PET-OMat-S+D3(BJ) (machine-learned potential) predicts that a sheet of 2H-SnS2 in P-3m1 (3 layers) has a cleavage energy of 0.33 J/m2.